DFT results

Measurements on GeO2 (P42/mnm) find a = 4.4, c = 2.87 Å (C4 (rutile) type). DFT (r2SCAN) gives tetragonal germanium dioxide a lattice constant a of 4.414 Å and a lattice constant c of 2.878 Å.

Measurements on unstrained Pt2Si (tetragonal, I4/mmm) find a = 3.93, c = 5.91 Å. Measurements on unstrained Pt2Si (α, ZrH2 type, I4/mmm) find a density of 15.196 g/cm³ (at 34 at.% Si, X-ray density). DFT-PBEsol predicts that Pt2Si (I4/mmm) (-1% biaxial strain in the (001) plane) has a lattice constant a of 3.890 Å, a lattice constant c of 6.014 Å, a density of 15.26 g/cm³, a mean distance to the nearest neighbour of 2.458 Å, a shortest distance from Si to its first shell of neighbours of 2.458 Å and a longest distance from Si to its first shell of neighbours of 2.458 Å.